DFT results

According to DFT (r2SCAN), CaAl2O(BO3)2 (R-3c) (at 600 K) has a median heat-carrier MFP of 2.2 nm, a median phonon group velocity (heat-carrying modes) of 3.2 km s⁻¹ and a median heat-carrier lifetime of 0.75 ps.

According to DFT (r2SCAN), monoclinic zinc metasilicate pyroxene (at T = 300 K) has a median heat-carrier MFP of 5.6 nm, a median phonon group velocity (heat-carrying modes) of 3.0 km s⁻¹ and a median heat-carrier lifetime of 2.1 ps.

According to DFT (r2SCAN), Mg2ZnO3 (Cmc21, #36) (at T = 600 K) has a median heat-carrier MFP of 44 nm, a median phonon group velocity (heat-carrying modes) of 3.5 km s⁻¹ and a median heat-carrier lifetime of 11 ps.

At the r2SCAN+rVV10 level, K2LiTiAs2 (Ibam) (at 300 K) shows a median heat-carrier MFP of 24 nm, a median phonon group velocity (heat-carrying modes) of 2.2 km s⁻¹ and a median heat-carrier lifetime of 10 ps.

At the DFT (r2SCAN) level, GaCrV3Se8 (R3m) (at 300 K) shows a median heat-carrier MFP of 89 nm, a median phonon group velocity (heat-carrying modes) of 2.5 km s⁻¹ and a median heat-carrier lifetime of 32 ps.

At the DFT (r2SCAN) level, zinc orthoarsenite (Zn3As2O6) (Pbam, #55) (at T = 300 K) shows a median heat-carrier MFP of 38 nm, a median phonon group velocity (heat-carrying modes) of 1.9 km s⁻¹ and a median heat-carrier lifetime of 16 ps.

According to DFT (r2SCAN), Dy3GaO6 (Cmc21) (at 600 K) has a median heat-carrier MFP of 29 nm, a median phonon group velocity (heat-carrying modes) of 2.6 km s⁻¹ and a median heat-carrier lifetime of 9.6 ps.

At the DFT (r2SCAN) level, PbTi2O6 (C2/m, #12) (at T = 600 K) shows a median heat-carrier MFP of 5.5 nm, a median phonon group velocity (heat-carrying modes) of 2.9 km s⁻¹ and a median heat-carrier lifetime of 2.5 ps.

At the r2SCAN+rVV10 level, ordered Hg0.5Cd0.5Te (P-4m2, #115) (at T = 300 K) shows a median heat-carrier MFP of 9.8 nm, a median phonon group velocity (heat-carrying modes) of 1.3 km s⁻¹ and a median heat-carrier lifetime of 7.1 ps.

According to DFT (r2SCAN), Ga2GeO5 (Pnnm, #58) (at T = 600 K) has a median heat-carrier MFP of 4.4 nm, a median phonon group velocity (heat-carrying modes) of 3.1 km s⁻¹ and a median heat-carrier lifetime of 1.3 ps.

At the DFT (r2SCAN) level, KAuO2 (Pmmm) (at 300 K) shows a median heat-carrier MFP of 18 nm, a median phonon group velocity (heat-carrying modes) of 4.0 km s⁻¹ and a median heat-carrier lifetime of 4.9 ps.

According to r2SCAN+U, Mg2Ta2VO8 (C2/c, #15) (at T = 300 K) has a median heat-carrier MFP of 50 nm, a median phonon group velocity (heat-carrying modes) of 2.8 km s⁻¹ and a median heat-carrier lifetime of 17 ps.

At the DFT (r2SCAN) level, Tb3CuSiS7 (P63, #173) (at T = 600 K) shows a median heat-carrier MFP of 20 nm, a median phonon group velocity (heat-carrying modes) of 2.4 km s⁻¹ and a median heat-carrier lifetime of 8.0 ps.

According to DFT (r2SCAN), BiCuO3 (Pnma, #62) (at T = 600 K) has a median heat-carrier MFP of 13 nm, a median phonon group velocity (heat-carrying modes) of 2.0 km s⁻¹ and a median heat-carrier lifetime of 7.0 ps.

At the r2SCAN+rVV10 level, YPSe2S2 (P-1, #2) (at T = 300 K) shows a median heat-carrier MFP of 32 nm, a median phonon group velocity (heat-carrying modes) of 1.9 km s⁻¹ and a median heat-carrier lifetime of 16 ps.

At the DFT (r2SCAN) level, La2Pt2O5 (P42/m) (at 600 K) shows a median heat-carrier MFP of 24 nm, a median phonon group velocity (heat-carrying modes) of 2.4 km s⁻¹ and a median heat-carrier lifetime of 9.3 ps.

At the DFT (r2SCAN) level, Cu2ZnSiS4 (Pc) (at 600 K) shows a median heat-carrier MFP of 75 nm, a median phonon group velocity (heat-carrying modes) of 2.8 km s⁻¹ and a median heat-carrier lifetime of 20 ps.

At the DFT (r2SCAN) level, CoCr2Se3S (Cm, #8) (at T = 300 K) shows a median heat-carrier MFP of 24 nm, a median phonon group velocity (heat-carrying modes) of 2.7 km s⁻¹ and a median heat-carrier lifetime of 8.4 ps.

At the DFT (r2SCAN) level, SrGa4O7 (Pmn21, #31) (at T = 300 K) shows a median heat-carrier MFP of 2.0 nm, a median phonon group velocity (heat-carrying modes) of 1.7 km s⁻¹ and a median heat-carrier lifetime of 1.4 ps.

At the DFT (r2SCAN) level, TaFeRuGa (F-43m, #216) (at T = 300 K) shows a median heat-carrier MFP of 44 nm, a median phonon group velocity (heat-carrying modes) of 2.8 km s⁻¹ and a median heat-carrier lifetime of 16 ps.

At the DFT (r2SCAN) level, gallium orthotantalate (GaTaO4) (Pna21, #33) (at T = 600 K) shows a median heat-carrier MFP of 13 nm, a median phonon group velocity (heat-carrying modes) of 2.7 km s⁻¹ and a median heat-carrier lifetime of 3.3 ps.

At the r2SCAN+rVV10 level, 1T-titanium(IV) telluride (at T = 300 K) shows a median heat-carrier MFP of 42 nm, a median phonon group velocity (heat-carrying modes) of 1.9 km s⁻¹ and a median heat-carrier lifetime of 18 ps.

According to DFT (r2SCAN), magnesium boronitride (Mg3BN3) (P4/mmm, #123) (at T = 300 K) has a median heat-carrier MFP of 13 nm, a median phonon group velocity (heat-carrying modes) of 4.6 km s⁻¹ and a median heat-carrier lifetime of 2.9 ps.

At the r2SCAN+U level, FeZr3F15 (R-3c, #167) (at T = 300 K) shows a median heat-carrier MFP of 12 nm, a median phonon group velocity (heat-carrying modes) of 3.1 km s⁻¹ and a median heat-carrier lifetime of 3.5 ps.